First-principles data

At the r2SCAN level, La3BiS6 (lanthanum bismuth sulfide) (R-3) shows a total magnetic moment per formula unit of 0.00 μB. According to r2SCAN, ThCo2P2 (thorium cobalt phosphide) (P4/nmm) (remark: other calculations of this phase find no net moment) has a total magnetic moment per formula unit of 0.64 μB. According to PBE, Cs5FeO3I (Amm2) has a total magnetic moment per formula unit of 0.00 μB. At the PBEsol+SOC level, PuNTe (P4/nmm) (remark: another spin order may be lower) shows a total magnetic moment per formula unit of 3.05 μB. At the PBE level, CaLaIr7 (R-3m) shows a total magnetic moment per formula unit of 0.00 μB. According to r2SCAN+rVV10, Li5AgMo2Te3Se4 (P312) has a total magnetic moment per formula unit of 0.00 μB. At the r2SCAN level, RbMnN2 (Fd-3m) shows a total magnetic moment per formula unit of 0.00 μB. At the r2SCAN level, KCd(CO3)F (P-6c2) shows a total magnetic moment per formula unit of 0.00 μB. At the r2SCAN level, NaNbO3 (sodium niobium oxide) (R32) shows a total magnetic moment per formula unit of 0.00 μB. At the r2SCAN level, ZrSiSb (P4/nmm) shows a total magnetic moment per formula unit of 0.00 μB. At the r2SCAN level, Li3Zn2Be2Al3S10 (P2_1) shows a total magnetic moment per formula unit of 0.00 μB. According to rev-vdW-DF2, La2Cr4Si3GeC2 (I4mm) (remark: another spin order may be lower) has a total magnetic moment per formula unit of 3.85 μB. At the r2SCAN+rVV10 level, Rb3Ce3InS8 (rubidium cerium indium sulfide) (R-3m) shows a total magnetic moment per formula unit of 0.67 μB. At the r2SCAN+rVV10 level, C4H16Ga2MnN4S4 (C2/c) shows a total magnetic moment per formula unit of 0.00 μB. At the r2SCAN+U level, Sr3FeGaO6 (strontium iron gallium oxide) (Cmmm) shows a total magnetic moment per formula unit of 0.00 μB. According to LDA, LaCoNiAs2 (lanthanum cobalt nickel arsenide) (I-4m2) has a total magnetic moment per formula unit of 0.42 μB. At the r2SCAN level, Ta3C2 (P63/mmc) shows a total magnetic moment per formula unit of 0.00 μB. At the vdW-DF-cx level, KInBr2 (potassium indium bromide) (Pmmn) shows a total magnetic moment per formula unit of 0.00 μB. According to HSE06+D3, CdI2-type SiS2 has a total magnetic moment per formula unit of 0.00 μB. At the r2SCAN level, the Zr-Nb compound ZrNb2 (I4/mmm) shows a total magnetic moment per formula unit of 0.00 μB. According to LDA, Ho2O2S (P-3m1) (remark: other calculations of this phase find no net moment) has a total magnetic moment per formula unit of 8.0 μB. According to PBEsol, CuAgMnSiS4 (I-4) (remark: another spin order may be lower) has a total magnetic moment per formula unit of 5.00 μB. According to r2SCAN, Ti3CN2 (I4/mmm) has a total magnetic moment per formula unit of 0.00 μB. According to vdW-DF-cx, Sb3AsS6 (Pmc2_1) has a total magnetic moment per formula unit of 0.00 μB. At the r2SCAN level, BaVCoP2 (barium vanadium cobalt phosphide) (I-4m2) (remark: another spin order may be lower) shows a total magnetic moment per formula unit of 2.27 μB. At the r2SCAN+rVV10 level, MgGa2Te2S2 (R-3m) shows a total magnetic moment per formula unit of 0.00 μB. At the r2SCAN+rVV10 level, FeVS2 (C2/c) shows a total magnetic moment per formula unit of 0.00 μB. According to r2SCAN+rVV10, NaLaSnSe4 (sodium lanthanum tin selenide) (Pmc2_1) has a total magnetic moment per formula unit of 0.00 μB. At the r2SCAN+rVV10 level, HfOS (Pnma) shows a total magnetic moment per formula unit of 0.00 μB. According to r2SCAN+U, AgCu4Ta3O12 (P-1) has a total magnetic moment per formula unit of 0.00 μB. At the r2SCAN level, Sc2PdAu3 (P4mm) shows a total magnetic moment per formula unit of 0.00 μB. At the r2SCAN level, the Mg-Rh-Ga compound MgRh2Ga (P6_3/mmc) shows a total magnetic moment per formula unit of 0.00 μB.